DFT results

At the DFT-r2SCAN level, tetragonal La3 N3 Ni1 (P4/mmm, #123) shows a unit cell volume (7 atoms) of 122.9 Å³.
According to DFT (LDA), Zn4S3Se (Pmm2) has a cell volume V of 153.6 Å³, a number of atoms in the cell of 8 and a volume per atom of 19.19 Å³.
At the DFT-r2SCAN level, cubic Ni4 Y1 Zn1 (F4̄3m, #216) shows a cell volume V of 321.1 Å³ and a number of formula units Z of 4.
According to HSEsol, orthorhombic Ag2 Br6 Pd1 (Pnnm, #58) has a unit cell volume (Z = 2) of 488.9 Å³ and a volume per atom of 27.16 Å³.
At the DFT-r2SCAN level, monoclinic Hf1 O5 W1 (Pm, #6) shows a unit cell volume (14 atoms) of 179.3 Å³ and a volume per atom of 12.81 Å³.
At the DFT-r2SCAN level, rhombohedral Al4 Cu1 In1 S8 (R3m, #160) shows a volume of the unit cell (hexagonal axes) of 777.0 Å³, a number of formula units Z of 3 and a volume per atom of 18.50 Å³.
At the DFT-r2SCAN level, Au2In (Cmc21) shows a cell volume (Z = 4) of 240.8 Å³.
According to DFT-r2SCAN, tetragonal Ge1 O4 Si1 (I4₁md, #109) has a unit-cell volume (24 atoms) of 205.5 Å³.
According to DFT-r2SCAN, tetragonal Au5 Ta3 (P4/mmm, #123) has a volume of the unit cell of 140.1 Å³ and a number of formula units Z of 1.
At the r2SCAN+rVV10 level, TaNbCTe2 (P3m1) shows a unit cell volume (Z = 1) of 98.95 Å³.
At the DFT-PBEsol level, orthorhombic N1 O1 Y4 (F222, #22) shows a volume of the conventional unit cell of 473.1 Å³, a number of formula units Z of 4 and a volume per atom of 19.71 Å³.
At the DFT-PBEsol level, Ca2MgN2 (Cc) shows a volume of the unit cell (20 atoms) of 316.9 Å³.
At the MACE-MPA-0+D3(BJ) (machine-learned potential) level, tetragonal Ba1 Ca1 O6 Zr2 (I4̄2m, #121) shows a conventional cell volume of 284.1 Å³ and a number of atoms in the cell of 20.
At the MACE-MPA-0+D3(BJ) (machine-learned potential) level, tetragonal Hf2 La1 Na1 O6 (P4/mmm, #123) shows a volume of the conventional unit cell (Z = 1) of 136.3 Å³.
According to HSE12s, Ta3NbRh4 (I4/mmm) has a volume of the conventional unit cell (16 atoms) of 246.3 Å³.
At the SevenNet-0 (machine-learned potential) level, monoclinic As1 Lu1 O6 Sr2 (C2/m, #12) shows a volume of the unit cell of 258.7 Å³ and a number of atoms in the cell of 20.
At the DFT-r2SCAN level, AuSn8W7O32 (P1) shows a unit cell volume (Z = 1) of 660.5 Å³.
At the r2SCAN+D3(BJ) level, face-centered cubic Li shows a unit cell volume of 80.54 Å³ and a number of atoms in the cell of 4.
At the PET-OMat-S (machine-learned potential) level, MnP-type NiSi (Pnma) shows a unit cell volume (8 atoms) of 96.92 Å³.
According to BEEF-vdW, trigonal Ga2 Hf3 N2 Nb1 (P3m1, #156) has a unit cell volume (Z = 1) of 122.5 Å³.
At the r2SCAN+rVV10 level, TaMoSe4 (P-6m2) shows a cell volume V of 129.3 Å³, a number of atoms in the cell of 6 and a volume per atom of 21.56 Å³.
According to DFT-r2SCAN, monoclinic N2 Si1 Sr1 (P2₁/c, #14) has a cell volume (16 atoms) of 220.3 Å³.
According to DFT-PBEsol, tetragonal Cu1 In1 Sn1 (P4mm, #99) has a conventional cell volume of 121.5 Å³ and a number of atoms in the cell of 6.
At the Stillinger-Weber (force field) level, rhombohedral Hg3 Se7 Zn4 (R3, #146) shows a unit cell volume (hexagonal axes, 42 atoms) of 1046 Å³.
According to rVV10, hexagonal Al1 C2 Pb1 Ti4 (P6̄m2, #187) has a cell volume V (8 atoms) of 120.5 Å³ and a volume per atom of 15.07 Å³.
According to r2SCAN+SOC, rock-salt VN (Fm-3m) has a cell volume V (Z = 4) of 68.92 Å³.
According to DFT-r2SCAN, orthorhombic Au1 Cu2 (Cmcm, #63) has a cell volume V (12 atoms) of 162.9 Å³ and a volume per atom of 13.58 Å³.
At the DFT-r2SCAN level, SrAlSiN3 (Cc) shows a cell volume (24 atoms) of 293.3 Å³.
At the DFT-r2SCAN level, tetragonal Al5 Ni1 Y1 (P4/mmm, #123) shows a unit cell volume of 120.1 Å³ and a number of atoms in the cell of 7.
At the DFT-r2SCAN level, rhombohedral Bi1 La6 O12 (R3̄, #148) shows a unit cell volume (hexagonal axes, 57 atoms) of 943.9 Å³ and a volume per atom of 16.56 Å³.
At the r2SCAN+SOC level, tetragonal In1 N1 Sr1 (P4/nmm, #129) shows a volume of the unit cell of 124.9 Å³ and a number of formula units Z of 2.
At the r2SCAN+rVV10 level, KNpSnCl6 (P-31c) shows a unit cell volume (Z = 2) of 581.9 Å³.